Computed values

- Tm6Cu16Al7 [Fm-3m], Sn in dilute solid solution: DFT-r2SCAN (remark: it replaces Al; with a chemical potential of -0.89 eV for the replaced atom) enthalpy of solution from the pure element -0.57 eV
- La2Pd2Au3 [C2/m], (001) slab, 20.1 Å film: DFT-PBEsol N(E) within ~0.2 eV of EF 0.464 states/eV per atom
- SrCoF5 [C2/c]: r2SCAN+U and HSE06 highest polar longitudinal optical phonon frequency 685 1/cm
- amorphous germanium-antimony-tellurium-selenium (50 at.% Ge, 5 at.% Sb, 18 at.% Te and 27 at.% Se): r2SCAN+rVV10 (remark: a learned potential made the glass) vibrational specific heat (harmonic, T = 100 K) 0.209 kJ/(kg K), vibrational specific heat (harmonic, T = 150 K) 0.245 kJ/(kg K), vibrational specific heat (harmonic, T = 200 K) 0.262 kJ/(kg K), vibrational specific heat (harmonic, T = 250 K) 0.271 kJ/(kg K), vibrational specific heat (harmonic, T = 300 K) 0.276 kJ/(kg K), vibrational specific heat (harmonic, T = 400 K) 0.281 kJ/(kg K)